Calculated properties

Formula	Space group	System	Functional	Result
BaAgAsSe3	C2/m	-	r2SCAN+rVV10	shortest As–Se bond length 2.33 Å; shortest Ag–Se bond length 2.60 Å; shortest Ba–Se bond length 3.23 Å
Li2ZrTeO6	R3	electron carriers	r2SCAN with spin–orbit coupling	Seebeck coefficient at 600 K and a carrier concentration of 1e+18 cm⁻³ -653 uV/K; Seebeck coefficient at 600 K and a carrier concentration of 1e+19 cm⁻³ -455 uV/K; Seebeck coefficient at 600 K and a carrier concentration of 1e+20 cm⁻³ -261 uV/K; Seebeck coefficient at 600 K and a carrier concentration of 1e+21 cm⁻³ -100 uV/K